compound; space group; method; result
tetragonal SrTiO3; -; SevenNet-l3i5+D3(BJ) (machine-learned potential); "unit cell volume 239.9 Å³; number of atoms in the cell 20"
monoclinic HfZr2S6; C2/m; rVV10; unit cell volume (Z = 2) 413.2 Å³
hexagonal MoReS2Te2; P-6m2; PBE+D3(BJ); "unit cell volume (Z = 1) 124.7 Å³; volume per atom 20.78 Å³"
hexagonal NbAs; P-6m2; r²SCAN; unit cell volume (2 atoms) 35.20 Å³
hexagonal Hf3Zr3GaBi2; P-62m; r²SCAN; unit cell volume (Z = 1) 201.2 Å³
MnTi2I6; P-3m1; r2SCAN+U+rVV10; unit cell volume (Z = 1) 308.3 Å³
Zr3PO; R-3; r²SCAN; unit cell volume (hexagonal axes, Z = 6) 521.9 Å³
tetragonal In4AlAsSb4; I-4m2; PET-OMat-S (machine-learned potential); "unit cell volume 675.3 Å³; number of formula units Z 2; volume per atom 33.77 Å³"
cubic K2SnBr6; Fm-3m; r²SCAN; "unit cell volume 1203 Å³; number of atoms in the cell 36"
NaIn4I5; R-3m; PBEsol0; unit cell volume (hexagonal axes, Z = 3) 1171 Å³
Mg2CdO3; P-3m1; GGA-PBEsol; "unit cell volume 63.42 Å³; number of formula units Z 1; volume per atom 10.57 Å³"
TiNbWAl; Cmm2; HSE12s+SOC; unit cell volume (8 atoms) 130.6 Å³